Simulation summary

r²SCAN+rVV10 run on phosphorus (P) in #164, calculated at 600 K finished: median vg (heat carriers, lowest-κ direction) = 1.9 km/s, median lifetime of heat-carrying phonons along the direction of lowest thermal conductivity = 35 ps
PBEsol run on Zr4TiZn in P4/mmm, (110) surface, 4.4 Å film finished: calculated electronic band gap = 0.00 eV